{"formula": "Lu2Ge2O7", "sg": "P-1, triclinic", "case": "cobalt at the lutetium position, site 2i at 0.23 0.45 0.24, in the growth that favours it most", "xc": "r²SCAN with HSE06 band edges", "remark": "further charges may be stable", "midgap formation energy [eV]": 0.84}
{"formula": "SbAsTeSe2", "sg": "R3m, rhombohedral", "case": "cobalt at the arsenic position, in the growth that favours it most", "xc": "r²SCAN+rVV10 with HSE06 band edges", "midgap formation energy [eV]": 1.12}
{"formula": "AgMg2GaTe4", "sg": "I-42m, tetragonal", "case": "nitrogen at the tellurium position, in the growth that favours it most", "xc": "r²SCAN+rVV10 with HSE06 band edges", "remark": "further charges may be stable", "midgap formation energy [eV]": 2.18}
{"formula": "defect chalcopyrite ZnAl2Te4", "case": "hydrogen interstitial, in the growth that favours it most", "xc": "r²SCAN+rVV10 with HSE06 band edges", "midgap formation energy [eV]": 1.63}
{"formula": "alpha-Si3N4", "case": "phosphorus interstitial, in the growth that favours it most", "xc": "r²SCAN with HSE06 band edges", "remark": "further charges may be stable", "midgap formation energy [eV]": 5.36}
{"formula": "AuGeAs", "sg": "C2, monoclinic", "case": "hydrogen interstitial, in the growth that favours it most", "xc": "r²SCAN with HSE06 band edges", "midgap formation energy [eV]": 1.51}
{"formula": "Cd2B2O5", "sg": "P-1", "case": "Er on Cd's site, site 2i at 0.25 0.78 0.63, in the growth that favours it most", "xc": "r²SCAN with HSE06 band edges", "midgap formation energy [eV]": -0.56}
{"formula": "ordered Ga0.2Al0.8P", "sg": "Imm2, orthorhombic", "case": "phosphorus-on-aluminum antisite defect, site 4d at 0 0.4 0, in the growth that favours it most", "xc": "r²SCAN with HSE06 band edges", "midgap formation energy [eV]": 1.47}
{"formula": "Y2ScInS6", "sg": "R3, rhombohedral", "case": "zirconium at the scandium position, in the growth that favours it most", "xc": "r²SCAN with HSE06 band edges", "midgap formation energy [eV]": -0.47}
{"formula": "In(SeO3)(OH)", "sg": "P-1, triclinic", "case": "oxygen interstitial, in the growth that favours it most", "xc": "r²SCAN with HSE06 band edges", "remark": "further charges may be stable", "midgap formation energy [eV]": 0.98}
{"formula": "anhydrite (CaSO4)", "sg": "Cmcm", "case": "Mg on Ca's site, in the growth that favours it most", "xc": "r²SCAN with HSE06 band edges", "midgap formation energy [eV]": 0.73}
{"formula": "orthorhombic AgGaS2", "case": "nitrogen at the sulfur position, site 4a at 0.06 0.61 0.65, in the growth that favours it most", "xc": "r²SCAN with HSE06 band edges", "midgap formation energy [eV]": 2.40}
{"formula": "CdGa4As4S", "sg": "R3m, rhombohedral", "case": "hydrogen interstitial, in the growth that favours it most", "xc": "r²SCAN with HSE06 band edges", "midgap formation energy [eV]": 1.79}
{"formula": "LuBi3O6", "sg": "R-3", "case": "O vacancy, site 18f at 0.02 0.17 0.87, in the growth that favours it most", "xc": "r²SCAN with HSE06 band edges", "remark": "further charges may be stable", "midgap formation energy [eV]": 0.69}
{"formula": "ordered GeTe0.75Se0.25", "sg": "R3m, rhombohedral", "case": "fluorine at the tellurium position, in the growth that favours it most", "xc": "r²SCAN+rVV10 with HSE06 band edges", "midgap formation energy [eV]": 0.55}
{"formula": "AlN", "sg": "Fm-3m, cubic", "case": "silicon at the nitrogen position, in the growth that favours it most", "xc": "r²SCAN with HSE06 band edges", "remark": "further charges may be stable", "midgap formation energy [eV]": 8.90}
{"formula": "BaThBr6", "sg": "Pmma, orthorhombic", "case": "bromine vacancy defect, site 2f at 0.25 0.5 0.04, in the growth that favours it most", "xc": "r²SCAN+rVV10 with HSE06 band edges", "remark": "further charges may be stable", "midgap formation energy [eV]": -0.69}
{"formula": "andalusite (Al2SiO5)", "case": "manganese at the aluminum position, site 4e at 0 0 0.24, in the growth that favours it most", "xc": "r²SCAN with HSE06 band edges", "midgap formation energy [eV]": 0.10}
{"formula": "Ruddlesden-Popper Ba2SnO4", "case": "nitrogen at the oxygen position, site 4c at 0 0.5 0, in the growth that favours it most", "xc": "r²SCAN with HSE06 band edges", "midgap formation energy [eV]": 2.53}
{"formula": "FeGa3", "sg": "P42/mnm, tetragonal", "case": "tin at the gallium position, site 8j at 0.34 0.34 0.26, in the growth that favours it most", "xc": "r²SCAN with HSE06 band edges", "midgap formation energy [eV]": 0.43}
{"formula": "LaCuS2", "sg": "P21/c", "case": "N on S's site, site 4e at 0.09 0.73 0.5, in the growth that favours it most", "xc": "r²SCAN with HSE06 band edges", "remark": "further charges may be stable", "midgap formation energy [eV]": 2.49}
{"formula": "ordered ZnSiSb0.5As1.5", "sg": "C2, monoclinic", "case": "antimony vacancy defect, in the growth that favours it most", "xc": "r²SCAN with HSE06 band edges", "remark": "further charges may be stable", "midgap formation energy [eV]": 2.01}
{"formula": "ZnZrNb2O8", "sg": "P2, monoclinic", "case": "zirconium-on-zinc antisite defect, in the growth that favours it most", "xc": "r²SCAN with HSE06 band edges", "remark": "further charges may be stable", "midgap formation energy [eV]": -2.66}
{"formula": "ordered Mg0.5Cd0.5Te", "sg": "Pmc21, orthorhombic", "case": "magnesium vacancy defect, in the growth that favours it most", "xc": "r²SCAN+rVV10 with HSE06 band edges", "remark": "further charges may be stable", "midgap formation energy [eV]": 1.30}
{"formula": "AgCdInSe3", "sg": "Cm, monoclinic", "case": "cadmium vacancy defect, in the growth that favours it most", "xc": "r²SCAN+rVV10 with HSE06 band edges", "remark": "further charges may be stable", "midgap formation energy [eV]": 1.19}
{"formula": "zincblende BP", "case": "carbon at the phosphorus position, in the growth that favours it most", "xc": "r²SCAN with HSE06 band edges", "midgap formation energy [eV]": 1.49}
{"formula": "SrCa5O6", "sg": "C2/m", "case": "La on Sr's site, in the growth that favours it most", "xc": "r²SCAN with HSE06 band edges", "midgap formation energy [eV]": -1.39}
{"formula": "Ba13Sn8Si6As22", "sg": "I-42m", "case": "Ba vacancy, site 16j at 0.13 0.37 0.58, in the growth that favours it most", "xc": "r²SCAN+rVV10 with HSE06 band edges", "midgap formation energy [eV]": 0.80}
{"formula": "HgCd3Se4", "sg": "P-43m", "case": "Se on Hg's site, in the growth that favours it most", "xc": "r²SCAN+rVV10 with HSE06 band edges", "midgap formation energy [eV]": 1.49}
{"formula": "Sb2Se3", "sg": "C2/m", "case": "Sb vacancy, site 4i at 0.11 0 0.45, in the growth that favours it most", "xc": "r²SCAN+rVV10 with HSE06 band edges", "midgap formation energy [eV]": 0.20}
{"formula": "zincblende InAs", "sg": "F-43m, cubic", "case": "hydrogen at the arsenic position, in the growth that favours it most", "xc": "r²SCAN+rVV10 with HSE06 band edges", "remark": "further charges may be stable", "midgap formation energy [eV]": 2.44}
{"formula": "AgIn2AsS2", "sg": "I-4m2", "case": "F on S's site, in the growth that favours it most", "xc": "r²SCAN+rVV10 with HSE06 band edges", "midgap formation energy [eV]": 0.96}